Computed values

| crystal | space group | theory | remark | total spin moment [μB per formula unit] |
|---|---|---|---|---|
| B₂InMn₂Rh₅ | P4/mbm, No. 127 | r2SCAN | - | 0.00 |
| BaC₃F | P3̄m1, No. 164 | r2SCAN | - | 0.00 |
| Ca₅Sn₃ | I4/mcm, No. 140 | r2SCAN | - | 0.60 |
| Cl₆K₂MgMn | R3̄m, No. 166 | r2SCAN+U+rVV10 | - | 0.00 |
| AsMn₄PSb₂ | Pm, No. 6 | r2SCAN | doubtful: it relaxed to a cell whose proportions differ from the given one's by over 8%; another spin order may be lower | 14.75 |
| O₅TaV | Pnma, No. 62 | r2SCAN+U+rVV10 | - | 0.00 |
| TiAg | Imma | HSE12s | another spin order may be lower | 2.08 |
| C₂FeHo | Amm2, No. 38 | r2SCAN | 4f moments left out | 0.00 |
| Co5Ti7N6 | P4/mmm | r2SCAN | - | 7.7 |
| Gd₂IrPt₃ | R3̄m, No. 166 | r2SCAN | - | 14.49 |
| Cu2O(SO4) | Fddd | HSE06 | - | 0.00 |
| Er₂Ir₂Si₃Ti | Cmcm, No. 63 | r2SCAN | 4f moments left out; the magnetic order is undecided | 0.2 |
| Al₂BLaRu₂ | P4/mmm, No. 123 | r2SCAN | - | 0.00 |
| Ba2WO5 | Pnma | r2SCAN | - | 0.00 |
| AuGaO2 | P42/mmc | r2SCAN | - | 0.00 |
| Ba₂NSnSr | P4/mmm, No. 123 | PBEsol | the magnetic order is undecided | 0.31 |
| GeNi₂Sc | Cmcm, No. 63 | r2SCAN | - | 0.00 |
| Cl₆FeKY | P312, No. 149 | CAM-B3LYP | another spin order may be lower | 4.00 |
| Bi₉Co₂La₉ | I4/mmm, No. 139 | r2SCAN | the magnetic order is undecided | 0.00 |
| GeMnTe₂ | P4/mmm, No. 123 | r2SCAN+rVV10 | - | 0.00 |
| InO₁₂Rh₄Y₃ | R3, No. 146 | r2SCAN | - | 0.00 |
| Li3FeAl2O6 | C2/m | r2SCAN+U | the magnetic order is undecided | 0.00 |
| CoIrNi₂Si₂ | P4mm, No. 99 | PBEsol | another spin order may be lower | 0.78 |
| Al₃Pd₂RhSc₃ | P6̄2m, No. 189 | r2SCAN | - | 0.00 |
| Be₄HgSe₅ | Cmc2₁, No. 36 | r2SCAN+rVV10 | - | 0.00 |
| Gd2Ni2In | Cmmm | r2SCAN | - | 0.00 |
| CoNiPd₂ | Pmm2, No. 25 | optB88-vdW | another spin order may be lower | 3.17 |
| NiPd2Fe | P4/mmm | WC | - | 4.53 |
| LuNiTl₄ | Cmcm, No. 63 | PBE | - | 0.00 |
| F₇FeRe | Cm, No. 8 | r2SCAN+U | - | 2.00 |
| Bi₆ClNi | C2/m, No. 12 | r2SCAN+rVV10 | - | 0.00 |
| AlB₆Ta₂ | P6/mmm, No. 191 | r2SCAN | - | 0.00 |